Simulation summary

Crystal; System; Functional; Remark; Result
C; migration of the Cu interstitial, diamond-cubic, net charge 0, unpaired electrons: 1; RPA+ on HSE06's orbitals; The program warned of lost_moment; migration barrier in all three dimensions 0.13 eV
Ga2O3; migration of the Mo interstitial, β-phase, net charge +4, unpaired electrons: 2; HSE06; "r2SCAN's barrier changed by +0.31 eV from the smaller supercell to the larger, so it may not be converged in the cell's size; In r2SCAN a form with the displaced host atom further from the guest, or the host further rearranged, lies up to 0.3 eV below the lowest compact form; r2SCAN's value in the smaller cell, where this and the later corrections are taken, differs from the larger cell's by 0.32 eV; this method missed its lab check"; migration energy along the [0 0 1] direction 1.36 eV